## PbS₂Tl₂ (space group P3̄m1)
r2SCAN+rVV10 results
NN Tl–S separation: 2.92 Å
NN Pb–S separation: 2.95 Å

## RbK(NO3)2 (space group C2/c)
r²SCAN results
NN N–O separation: 1.25 Å
NN K–O separation: 2.71 Å
NN Rb–O separation: 2.96 Å

## Ba6RhP2I3 (space group C2/m)
r2SCAN+rVV10 results
NN Ba–Rh separation: 3.09 Å
NN Ba–P separation: 3.17 Å
NN Ba–I separation: 3.65 Å

## Cl₆In₃RbTl₂ (space group C2/m)
r2SCAN+rVV10 results
NN In–Cl separation: 3.14 Å
NN Tl–Cl separation: 3.16 Å
NN Rb–Cl separation: 3.21 Å

## AsO₈S₂Tl (space group R3̄)
r²SCAN results
NN S–O separation: 1.45 Å
NN As–O separation: 2.14 Å
NN Tl–O separation: 2.98 Å

## Br₃CsCu (space group C222₁)
r2SCAN+rVV10 results
NN Cu–Br separation: 2.39 Å
NN Cs–Br separation: 3.62 Å

## ZrFeCoAl (space group F-43m)
r²SCAN results
NN Fe–Al separation: 2.64 Å
NN Zr–Co separation: 2.64 Å

## CuMgNi₄ (space group F4̄3m)
r²SCAN results
nearest-neighbour Ni–Ni distance: 2.33 Å
NN Mg–Ni separation: 2.74 Å
NN Ni–Cu separation: 2.74 Å

## NiRuY₂ (space group P4/mmm)
r²SCAN results
NN Y–Ni separation: 2.93 Å
NN Y–Ru separation: 2.93 Å

## HfRh₂Y (space group P4/mmm)
r²SCAN results
NN Hf–Rh separation: 2.88 Å
NN Y–Rh separation: 2.88 Å

## Mg₁₄NiSn (space group P6̄m2)
r²SCAN results
NN Mg–Ni separation: 2.94 Å
nearest-neighbour Mg–Mg distance: 2.99 Å
NN Mg–Sn separation: 3.12 Å

## Ba(SH)I (space group P63mc)
r2SCAN+rVV10 results
NN H–S separation: 1.34 Å
NN Ba–S separation: 3.12 Å
NN H–I separation: 3.35 Å

## Ga₄K₂O₇ (space group P3̄1m)
r²SCAN results
NN Ga–O separation: 1.84 Å
NN K–O separation: 2.83 Å

## Cu₇Pt (space group Fm3̄m)
r²SCAN results
nearest-neighbour Cu–Cu distance: 2.57 Å
NN Pt–Cu separation: 2.57 Å

## C₉H₉CuNO₂S (space group P1̄)
r2SCAN+rVV10 results
NN N–Cu separation: 1.93 Å

## PbSe2O5 (space group P21/c)
r²SCAN results
NN Se–O separation: 1.66 Å
NN Pb–O separation: 2.46 Å

## C14 Be₂Re
r²SCAN results
nearest-neighbour Be–Be distance: 2.15 Å
NN Re–Be separation: 2.54 Å

## Ac₃Ga₅InO₁₄ (space group P321)
r²SCAN results
NN Ga–O separation: 1.81 Å
NN In–O separation: 2.15 Å
NN Ac–O separation: 2.50 Å

## Fe4Ni15Si (space group P4/mmm)
r²SCAN results
nearest-neighbour Ni–Ni distance: 2.45 Å
NN Ni–Si separation: 2.45 Å
NN Fe–Ni separation: 2.48 Å

## La4CuTe3 (space group P2/c)
r2SCAN+rVV10 results
NN La–Cu separation: 2.99 Å
NN La–Te separation: 3.18 Å

## MnZn₇ (space group Fm3̄m)
r²SCAN results
NN Mn–Zn separation: 2.70 Å
nearest-neighbour Zn–Zn distance: 2.70 Å

## C₈H₈N₂OS (space group P1̄)
r2SCAN+rVV10 results
NN H–N separation: 1.02 Å
NN C–H separation: 1.08 Å
NN C–N separation: 1.36 Å
NN C–O separation: 1.37 Å
nearest-neighbour C–C distance: 1.38 Å
NN C–S separation: 1.68 Å

## F₄HPu (space group Cmcm)
r2SCAN+U results
NN H–F separation: 1.10 Å
NN Pu–F separation: 2.30 Å

## F₅NaORb₂Sn (space group I4mm)
r²SCAN results
NN Sn–O separation: 1.89 Å
NN Sn–F separation: 2.03 Å
NN Na–O separation: 2.22 Å
NN Rb–F separation: 3.01 Å